(100) ZrMnGe surface in No. 62, terminated by Zr over Mn by r2SCAN → work function Φ 3.0 eV
Sr₂Si₅N₈ in No. 31 by MPB, on r²SCAN with the gap of HSE06 → min. pitch of two adjacent waveguides operating at 532 nm 907 nm
GaAl₂As₂Sb in No. 119, at 1.5 GPa by PET-OMat-S (machine-learned potential) → cell volume per atom 25 A^3/atom
V3CrIn2C2 in P3m1 by r2SCAN → computed VBM–CBM gap 0.0 eV
Mo4S2Se5Te in Pm, neutral Te-on-Mo antisite (next to 1 S, 3 Se and 2 Te), 24-atom cell, from the pure elements by r²SCAN+D3(BJ) → defect formation enthalpy ΔH_f 5.3 eV
Pt₃Cu₂ in No. 166 by r2SCAN → E_f -0.1 eV atom⁻¹
Cu₃Ti₃O₈ in No. 12 by r²SCAN+U → bulk modulus B_0 158 GPa
Cs₄CdCl₆ in No. 167 by r²SCAN+rVV10 → Cs 5p orbital occupancy per atom 6.0, mean energy of the filled cesium 5p states measured from the valence band edge -5.92 eV, Cd 4d orbital occupancy per atom 10, mean energy of the filled cadmium 4d states measured from the valence band edge -6.15 eV, Cl 3p orbital occupancy per atom 5.8, mean energy of the filled chlorine 3p states measured from the valence band edge -0.70 eV
Ag₆GeO₄(SO₄) in No. 141, at 300 K by r2SCAN → cubic anharmonic force as a percentage of the harmonic force at classical thermal displacements 17
HgCdTe2 in P-4m2, Te vacancy, in the growth that favours it most by r²SCAN+rVV10 with HSE06 band edges (remark: further charges may be stable) → defect formation energy with E_F halfway between the VBM and CBM 1.40 eV
ZnGaAl3 in P21/m by r2SCAN (remark: elastically unstable) → elastic constant C46 -0.2 GPa
ScS₄ in No. 124 by PBEsol → isotropic shear modulus μ (Hill approximation) 37.57 GPa, Young's modulus (Voigt–Reuss–Hill average) 91.06 GPa, C11 127.8 GPa, C12 31.97 GPa, C13 17.45 GPa, C33 93.43 GPa